DFT results

- amorphous Zr39Al34Ti27 oxide: r2SCAN+rVV10 (remark: a learned potential made the glass) dens. 4.388 g cm⁻³, Young's modulus 130.526 GPa, mean cation coordination number 5.613, bond length averaged over all bonds 1.990 angstrom, energy of formation ΔE_f -3.410 eV atom⁻¹
- Y₂Ba₃O₆ (101) (I4/mmm), 8.5 Å film: vdW-DF3-opt1 surface electron affinity χ 1.7 eV
- ordered MgZr₀.₅Ti₀.₅N₂ (P2/m): MS-PBEl (remark: doubtful) CBM effective mass 0.41 m_e
- VMn₂Br₆ (C2/m): r2SCAN+U+rVV10 ⟨V_Bader⟩(Mn) 12.1 Å3, ⟨V_Bader⟩(V) 12.2 Å3, ⟨V_Bader⟩(Br) 33.6 Å3
- Mg3Ti2O7 (Cmc21): DFT-r2SCAN (remark: signs depend on the cell's orientation) piezoelectric stress coefficient e15 0.95 C/m2, piezoelectric stress coefficient e24 3.36 C/m2, piezoelectric stress coefficient e31 0.08 C/m2, piezoelectric stress coefficient e32 1.63 C/m2, piezoelectric stress coefficient e33 2.41 C/m2
- ordered Ti₀.₅Hf₀.₅S₀.₅Se₁.₅ (P3m1): r2SCAN+rVV10 (remark: without LO-TO splitting) highest-frequency Γ mode without LO–TO splitting 323 cm-1
- VSrCsF₆ (Imma): r2SCAN+U d_NN(V–F) 1.91 angstrom, d_NN(Sr–F) 2.35 angstrom, d_NN(Cs–F) 2.94 angstrom
- indium phosphide (110) on a lanthanum oxyfluoride (100) substrate: r2SCAN+rVV10 with HSE06 band edges VBO (InP relative to LaOF) 2.83 eV, CBO (InP relative to LaOF) -2.18 eV